[HSE06+SOC] SrHfSi3O9 (P-6c2, no. 188), hole carriers: S (900 K, doping 1e+18 cm⁻³) = 794 μV K⁻¹, S (900 K, doping 1e+19 cm⁻³) = 596 μV K⁻¹, S (900 K, doping 1e+20 cm⁻³) = 397 μV K⁻¹, S (900 K, doping 1e+21 cm⁻³) = 198 μV K⁻¹
[HSE06+SOC] Ge/AlAs0.75Sb0.25 on GaAs(110): band offset VBM(Ge) − VBM(AlAs0.75Sb0.25) = 0.745 eV, calculated band gap of Ge = 0.711 eV, calculated band gap of AlAs0.75Sb0.25 = 1.26 eV
[hybrid DFT (HSE06)] MgMn2F6(10-11) surface (R-3, no. 148), 9.2 Å film: max. atomic spin moment m_s = 4.370 μB
[r2SCAN+U] glaserite-type Na3Fe(PO4)2, at 300 K: phonon thermal conductivity in the a direction inside one 100 nm grain = 1.9 W m-1 K-1, lattice thermal conductivity along the b axis within a single 100 nm grain = 1.8 W m-1 K-1, lattice thermal conductivity along the c axis within a single 100 nm grain = 1.5 W m-1 K-1
[r2SCAN+U] Sr2TmMoO6 (C2/m, no. 12) (remark: 4f levels left out): ΔE_hull = 0.0 meV per atom, density = 6.51 g cm⁻³, non-4f contribution to the total magnetic moment = 0.00 μB per formula unit
[PET-OMat-S (machine-learned potential)] gamma′-trinickel aluminide, +1% uniaxial strain along [001]: mean atomic volume = 11.3 Å3/atom
[MACE-MPA-0 (machine-learned potential)] ZrMo2N3 (R32) (remark: doubtful: it relaxed to a cell whose proportions differ from the given one's by over 8%): lowest optical-branch frequency at the BZ center (negative for an imaginary mode) = -137.2 cm-1
[r2SCAN+rVV10 and r2SCAN] CdAlAsSe (R3m, no. 160): highest longitudinal piezoelectric constant e = 0.23 C m⁻², maximum longitudinal piezoelectric strain coefficient = 2.4 pC/N, largest shear piezoelectric modulus d = 3.4 pC/N, magnitude of d_h = 0.6 pC/N, effective g_33 along the optimum direction = 25.6 mV m/N, (k_t²)_max = 0.4 %
[rVV10] Ti2SSeTe2 (P3m1), -2.4% biaxial strain in the (0001) plane: lowest optical-branch frequency at the BZ center (negative for an imaginary mode) = 22.77 cm-1
[HSE06+SOC] Y2ScN3 (P-3m1, no. 164), hole carriers: S (600 K, doping 1e+18 cm⁻³) = 595 μV K⁻¹, S (600 K, doping 1e+19 cm⁻³) = 398 μV K⁻¹, S (600 K, doping 1e+20 cm⁻³) = 215 μV K⁻¹, S (600 K, doping 1e+21 cm⁻³) = 77 μV K⁻¹
[DFT (r2SCAN)] CaLa2CoSn (P4/mmm): V_zz(Sn) = 1.95 ×10²¹ V/m², tin electric field gradient (EFG) asymmetry parameter = 0.00
[DFT (r2SCAN)] SrCuAs2 (Cmcm, no. 63) (remark: metallic, and in good metals electrons carry most of the heat): Pugh ratio (K/G) = 2.33, longitudinal speed of sound = 4.30 km s⁻¹, transverse speed of sound = 2.25 km s⁻¹, average sound velocity = 2.51 km s⁻¹, θ_D = 270 K, minimum lattice thermal conductivity κ_min = 0.64 W m-1 K-1